Simulation summary

At the r2SCAN level, Cr in Im-3m shows a cell volume (2 atoms) of 22.63 Å³.

At the RPBE level, β-Ag2Te in P21/c shows a cell volume (12 atoms) of 296.5 Å³.

At the r2SCAN+rVV10 level, ZrSn2Se6 in P3m1 shows a cell volume (Z = 1) of 236.2 Å³.

According to r2SCAN, Ti6Sn2O in I4/mmm has a cell volume of 291.6 Å³ and a number of atoms in the cell of 18.